Simulation summary

Task: estimate the r2SCAN meta-GGA result for Fr2HgO2 (I4/mmm, No. 139).
Answer: unit-cell volume (10 atoms) 302.1 Å³

Task: estimate the rev-vdW-DF2 result for TaWS4 (P-6m2).
Answer: unit-cell volume 111.9 Å³ and number of formula units Z 1

Task: estimate the r²SCAN+rVV10 result for RuIr2 (P6_3/mmc, No. 194).
Answer: unit-cell volume (Z = 2) 83.16 Å³

Task: estimate the HSE06 hybrid DFT result for BeH2 (P41212).
Answer: unit-cell volume 93.36 Å³ and number of formula units Z 4

Task: estimate the PET-OMAD-S (machine-learned potential) result for WSe3 (P2_1/c, No. 14).
Answer: unit-cell volume (Z = 4) 353.3 Å³

Task: estimate the DFT (PBE) result for Ga2AlAsSb2 (Cm).
Answer: unit-cell volume (24 atoms) 669.6 Å³ and volume per atom 27.90 Å³

Q: What does r2SCAN meta-GGA give for Ag2IrNbS4 (R3m, No. 160)?
A: The unit-cell volume (hexagonal axes, 24 atoms) is 467.8 Å³.

Task: estimate the LAK result for RuCu2Al3 (P-3m1).
Answer: unit-cell volume (6 atoms) 80.21 Å³ and volume per atom 13.37 Å³

Task: estimate the PET-OMat-S (machine-learned potential) result for B11 TiCu.
Answer: unit-cell volume (Z = 2) 57.37 Å³

Task: estimate the r2SCAN meta-GGA result for Mn6FeOsGe (Pmn2_1, No. 31).
Answer: unit-cell volume 244.4 Å³ and number of atoms in the cell 18

Q: What does r²SCAN+rVV10 give for Cu6HfTaTe7I (Cm, No. 8)?
A: The unit-cell volume is 842.2 Å³, the number of formula units Z is 2 and the volume per atom is 26.32 Å³.

Q: What does r²SCAN+rVV10 give for BeI2 (I41/acd)?
A: The unit-cell volume (Z = 32) is 3164 Å³.